Calculations on Nb5Pd4Si4 [I4/m] with r2SCAN yield a Pd-site Vzz of -2.69 ×10²¹ V/m², a ηQ(Pd) of 0.03, a Pd quadrupolar coupling constant CQ (absolute value) of 42.9 MHz, a highest Pd NQR frequency of 12.9 MHz, a Si-site Vzz of 0.55 ×10²¹ V/m² and a ηQ(Si) of 0.31.
With r2SCAN, we obtain for Sr2Ru2As2N [C2/m] a N-site Vzz of -1.73 ×10²¹ V/m², a ηQ(N) of 0.63, a N quadrupolar coupling constant CQ (absolute value) of 0.857 MHz and a highest N NQR frequency of 0.778 MHz.